Simulation summary

Within r2SCAN+rVV10, Fm-3m NaCl(110) on Pbam Bi2Al4O9(010), fit 2 is found to have a work of separation of 0.383 J/m², a shortest distance across of 2.31 Å and an interface dipole of -0.0710 eV.

Within r2SCAN+rVV10, monoclinic C16H24Cl4CuN2 in No. 5 is found to have an electron mass (along b) of 12 m_e.